Calculated properties

| Crystal | Symmetry | Functional | Remark | Result |
|---|---|---|---|---|
| rhombohedral VGeO₂ | R-3m, #166 | HSE06 | other calculations of this phase find no net moment | total spin moment per formula unit 1.94 μB |
| triclinic AgSnF₆ | P-1, #2 | r2SCAN | - | magnetic moment 0.00 μB/formula unit |
| triclinic Sc₄Ti₄TeO₁₆ | P-1, #2 | r2SCAN | - | net moment per formula unit 0.00 μB |
| rhombohedral Ba₃Sr₉Bi₄Br₁₂ | R-3m, #166 | HSE06 | - | net magnetic moment 0.00 μB/formula unit |
| cubic double perovskite barium magnesium tungstate | - | PBE | - | net magnetic moment 0.00 μB/formula unit |
| cubic Fe₃Ag | Pm-3m, #221 | PBEsol | - | total magnetic moment 7.53 μB/formula unit |
| hexagonal Ti₆Sn₂B | P-62m, #189 | r2SCAN | - | magnetic moment per formula unit 0.00 μB |
| K2PtCl6-type Rb₂MoCl₆ | - | PBE | - | total spin moment 2.00 μB/formula unit |
| NaFe2O3 | P21 | r2SCAN+U | the magnetic order is undecided | total magnetic moment 1.00 μB/formula unit |
| tetragonal ScTi₂BiO₆ | I4mm, #107 | r2SCAN | another spin order may be lower | magnetic moment per formula unit 1.75 μB |
| monoclinic LiCuZnTe₂ | Cm, #8 | r2SCAN | - | magnetic moment 0.00 μB/formula unit |
| tetragonal Gd₂NiO₄ | I4/mmm, #139 | r2SCAN+U | - | net magnetic moment 0.00 μB per formula unit |
| tetragonal Cs₂AgPdCl₅ | P4/mmm, #123 | r2SCAN+rVV10 | - | net moment 0.00 μB/formula unit |
| tetragonal Ti₃PdO | I4/mcm, #140 | r2SCAN | the magnetic order is undecided | net moment 1.32 μB/formula unit |
| Mg4Ta5C8 | Immm | r2SCAN | the magnetic order is undecided | total spin moment 0.64 μB per formula unit |
| rhombohedral NaSbSe₂ | R-3m, #166 | r2SCAN+rVV10 | - | magnetic moment per formula unit 0.00 μB |
| tetragonal Sm₂Sb₂AsTe | P4mm, #99 | r2SCAN | 4f moments left out | magnetic moment 0.00 μB/formula unit |
| monoclinic nitronium hexafluoroarsenate ((NO₂)AsF₆) | C2/m, #12 | r2SCAN+rVV10 | - | total magnetic moment per formula unit 0.00 μB |
| orthorhombic HfVO₄ | Pmn2₁, #31 | PBEsol | another spin order may be lower | magnetic moment per formula unit 1.00 μB |
| rhombohedral MgCrCl₆ | R-3, #148 | PBEsol | another spin order may be lower | magnetic moment 2.0 μB per formula unit |
| tetragonal MnRu₅Al₄ | P4/mmm, #123 | r2SCAN | - | magnetic moment 0.00 μB per formula unit |
| hexagonal Pt₂In₃ | P6₃/mmc, #194 | r2SCAN | - | net moment per formula unit 0.00 μB |
| tetragonal Pd₂Al₃Ge₄ | I4/mmm, #139 | PBEsol | - | net magnetic moment 0.00 μB/formula unit |
| orthorhombic sodium nitrate (NaNO₃) | Ama2, #40 | r2SCAN | - | total magnetic moment per formula unit 0.00 μB |
| triclinic Ca₂₃PbW₇PoO₄₈ | P-1, #2 | r2SCAN | - | magnetic moment 0.00 μB/formula unit |
| monoclinic CdSb₂F₈ | C2/c, #15 | optB86b-vdW | - | magnetic moment per formula unit 0.00 μB |
| hexagonal Fe₂GaC | P6₃/mmc, #194 | r2SCAN | not the ground state | magnetic moment per formula unit 3.05 μB |
| tetragonal CoAlRuCu | I4/mmm, #139 | v2-sregTM | another spin order may be lower | net magnetic moment 2.16 μB/formula unit |
| tetragonal Cu₃PTe₄ | I-42m, #121 | r2SCAN+rVV10 | - | total spin moment 0.00 μB per formula unit |
| monoclinic CoFCl | P2₁/m, #11 | r2SCAN+rVV10 | another spin order may be lower | total magnetic moment per formula unit 3.0 μB |
| hexagonal Y₂Co₃Ni₉P₇ | P-6, #174 | PBE | another spin order may be lower | net moment per formula unit 0.59 μB |
| tetragonal LaSmN₂ | P4/mmm, #123 | HISS | another spin order may be lower | magnetic moment 5.00 μB per formula unit |